formula	space group	theory	remark	result
antiperovskite OSnSr₃	-	MACE-MPA-0 (machine-learned potential)	-	cell volume (Z = 1) 137.4 Å³
Eu₃H₁₀Ru₂	P-4m2, tetragonal	r2SCAN meta-GGA	-	unit cell volume (Z = 1) 195.6 Å³; volume per atom 13.04 Å³
CoSi₂Ta₂	P4/mbm, tetragonal	DFT (PBE)	-	unit-cell volume (10 atoms) 143.0 Å³
GeSnSSe	R3m	PET-OMat-S (machine-learned potential)	-	unit-cell volume (hexagonal axes, 12 atoms) 296.6 Å³; volume per atom 24.71 Å³
Al₃NiRu₂	P4/mmm, tetragonal	MACE-MPA-0 (machine-learned potential)	-	unit cell volume (6 atoms) 78.76 Å³
SrNb2Se4	Pbcm	HSE06 hybrid DFT	-	unit cell volume 663.6 Å³; number of atoms in the cell 28
orthorhombic CsPbBr3	Pnma	vdW-DF3-opt2	it relaxed far from the starting structure	conventional cell volume (Z = 4) 779.8 Å³; volume per atom 38.99 Å³
MgPd₅	P-62m, hexagonal	SevenNet-0 (machine-learned potential)	-	unit cell volume (6 atoms) 94.03 Å³
RbTaCl6	R-3m	PET-MAD-S 1.6 (machine-learned potential)	-	conventional cell volume (hexagonal axes, 24 atoms) 700.8 Å³
La₂₄MnO₄₈Ti₇	Cm, monoclinic	HSE06 hybrid DFT	-	unit cell volume 2565 Å³; number of atoms in the cell 160
cubic antiperovskite Ba₃OSn	-	DFT (PBEsol)	-	volume of the conventional unit cell 156.4 Å³; number of formula units Z 1
I₅Nb	P-1, triclinic	PBE+D3	-	cell volume (Z = 2) 446.0 Å³
V12AuGa3	Pmmm	r2SCAN meta-GGA	-	unit cell volume (Z = 1) 224.2 Å³
Cs4PtI2	Cmmm	DFT (PBE)	-	cell volume V (14 atoms) 936.3 Å³; volume per atom 66.88 Å³
Zn2SiO4	R-3	PET-OMat (a learned potential that was trained on PBE), at its own relaxed structure and not DFT's	-	cell volume V (hexagonal axes, Z = 18) 1632 Å³
Cu₁₀InLa	Pmmm, orthorhombic	r2SCAN meta-GGA	-	unit cell volume 175.7 Å³; number of formula units Z 1